Calculated properties

- Fe2Co in Cmmm, #65: MACE-MPA-0 (machine-learned potential) volume of the unit cell 140.6 Å³, number of formula units Z 4
- La2Al2Pb3Ge in P3m1, #156: LDA (remark: doubtful: this method may have relaxed the cell to another structure than the given one) conventional cell volume (8 atoms) 212.8 Å³, volume per atom 26.60 Å³
- Ti4TaRh3 in P4/mmm, #123: r2SCAN+rVV10 unit cell volume (Z = 1) 121.9 Å³
- Tm2Mn2O7 in Fd-3m: PBE+U unit-cell volume (Z = 8) 981.2 Å³, volume per atom 11.15 Å³